Q: What does r²SCAN+rVV10 with HSE06 band edges give for an Al(Se) center in aluminum selenide (No. 9) (site at 0.15 0.25 0.89, multiplicity 4, Wyckoff letter a) (remark: further charges may be stable)?
A: The emission width at 300 K (hole capture at charge -1) is 0.37 eV.

Q: What does DFT (r2SCAN) give for Sn4Au3PdBa2 (No. 115)?
A: The density is 9.29 g/cm³.

Task: estimate the r²SCAN+U result for V4Cs2O9 (No. 122).
Answer: quadrupole coupling size (V) 9.11 MHz and highest NQR line (V) 1.95 MHz

Q: What does DFT (r2SCAN) give for TiRhIrCu (F-43m)?
A: The states at Fermi level with spin-orbit coupling is 0.98 per eV per atom and the cohesive energy with spin-orbit coupling is 5.59 eV/atom.

Q: What does hybrid DFT (HSE06) give for MnCeH5 (No. 63)?
A: The sizes of the largest moments within atomic spheres (Ce) is 0.93 μB and the sizes of the largest moments within atomic spheres (Mn) is 0.78 μB.

Task: estimate the PET-OMAD-S (machine-learned potential) result for Ga2Ge2Te7 (No. 12) (remark: without LO-TO splitting).
Answer: top optical phonon 256 cm-1

Task: estimate the DFT-PBEsol result for Cu2CdSnSeTe3 (Ama2).
Answer: calculated band gap 0.00 eV

Q: What does r²SCAN+rVV10 give for Ni3La4Sb8 (No. 121)?
A: The states at the Fermi level is 0.52 per eV per atom.